DFT results

C7H14O6 (C2, monoclinic) | r2SCAN+rVV10 | me*[010] 1.6 m₀ | effective mass of electrons along the crystallographic a axis 5.8 m₀ | electron effective mass perpendicular to the ab plane 18 m₀
TiMnMg14O16 (Pmmm, orthorhombic) | r2SCAN+U | effective electron mass in the c direction 0.37 m₀ | me*[010] 0.37 m₀ | effective mass of electrons along the crystallographic a axis 0.38 m₀
SnAgH2F8 (P-1, triclinic) | r2SCAN+rVV10 | effective mass of electrons at an angle of 2° to the crystallographic b axis 45 m₀
CrP2O8 (C2/c, monoclinic) | r²SCAN | me*[010] 2.1 m₀ | effective mass of electrons at an angle of 8° to the crystallographic a axis 5.4 m₀ | electron effective mass at 8° from the normal to the ab plane 23 m₀
Zr7Cs3BCl20 (R-3c, rhombohedral) | r2SCAN+rVV10 | me* in the ab plane 14 m₀
SrSI (C2/m, monoclinic) | r2SCAN+rVV10 | me*[010] 1.8 m₀ | me* (5° from [10−1]) 2.0 m₀ | me* (15° from [101]) 12 m₀
C18H20Cd2N10O12 (P-1, triclinic) | r2SCAN+rVV10 | electron effective mass along [110] 22 m₀
CrCoCu2O4 (P-3m1, trigonal) | r2SCAN+U | me* in the ab plane 1.2 m₀ | effective electron mass in the c direction 2.8 m₀